DFT results

| crystal | space group | system | functional | remark | result |
|---|---|---|---|---|---|
| Rh2CoSb | I4/mmm | - | r2SCAN | - | K_0 201 GPa |
| GeBr4 | I-42m | at 3 GPa | HSE06+D3 | doubtful | hole eff. mass (directional harmonic avg.) 0.854 m_e |
| FeV(PO4)2F2 | P-1 | at 600 K | r2SCAN+U | - | v_median of heat carriers along the axis of smallest κ 1.7 km s⁻¹; median lifetime of the phonons responsible for heat conduction along the hardest heat-flow direction 1.3 ps |
| Y6Ag5Sn | Immm | - | r2SCAN | - | reflection dip wavelength λ_dip 420 nm; minimum reflectance of the dip 35 % |